Computed values

compound & symmetry & functional & result \\
\hline
InIO3 & P63 & DFT (PBEsol) & conventional cell volume 151.3 Å³; number of atoms in the cell 10 \\
La2Sc2Sn2N & I4/mmm & DFT (PBEsol) & conventional cell volume 332.4 Å³; number of atoms in the cell 14 \\
Y$_5$Mg$_4$ & P6$_3$/mcm & DFT (r2SCAN) & conventional cell volume 522.5 Å³; number of formula units Z 2 \\
Hf$_4$ZnN$_2$S & P$\bar{6}$m2 & DFT (r2SCAN) & conventional cell volume (Z = 1) 119.0 Å³; volume per atom 14.87 Å³ \\
MgCd$_5$S$_6$ & Cm & hybrid DFT (HSE06) & conventional cell volume 599.8 Å³; number of formula units Z 2 \\
Ir$_2$ZnSi & Fm$\bar{3}$m & DFT (r2SCAN) & conventional cell volume (16 atoms) 209.6 Å³; volume per atom 13.10 Å³ \\
Ti$_2$VZn & Cmmm & DFT (r2SCAN) & conventional cell volume (Z = 2) 122.3 Å³ \\
TiNiSi$_4$ & P2/c & SCAN & conventional cell volume 157.8 Å³; number of formula units Z 2 \\